orthorhombic YCrO3
functional: PBE+U
largest atomic magnetic moment: 2.41 Bohr magnetons
net magnetization: 0.00 T
energy of the lowest non-ferromagnetic order relative to the ferromagnetic state: -13 meV per magnetic atom
experiment: ordered moment 2.96 μB (for Cr, 4.2 K)

TaO2I (space group Cm, No. 8)
functional: r²SCAN+rVV10
average volume per atom: 19.9 Å³/atom